| compound | space group | theory | remark | result |
|---|---|---|---|---|
| Mo3N3Pd2W2 | P3m1 | r2SCAN | - | unit cell volume (10 atoms) 122.3 Å³ |
| Al2O6PbSn | P4/mmm | rSCAN | - | unit cell volume 102.1 Å³; number of atoms in the cell 10 |
| CaMgTl2BrCl5 | P1 | r2SCAN | doubtful | unit cell volume 275.2 Å³; number of formula units Z 1; volume per atom 27.52 Å³ |
| MgZn | Pmma | PBEsol | - | unit cell volume 66.55 Å³; number of formula units Z 2 |
| Bi12NbO20 | I23 | r2SCAN | - | unit cell volume 1097 Å³; number of atoms in the cell 66 |
| NbRe4 | I4/mmm | r2SCAN | - | unit cell volume (10 atoms) 153.6 Å³ |
| Cs2InCrCl6 | Fm-3m | r²SCAN+U | - | unit cell volume 1207 Å³; number of atoms in the cell 40 |
| paraelectric lithium tantalate | - | r²SCAN+rVV10 | - | unit cell volume (hexagonal axes, 30 atoms) 315.6 Å³ |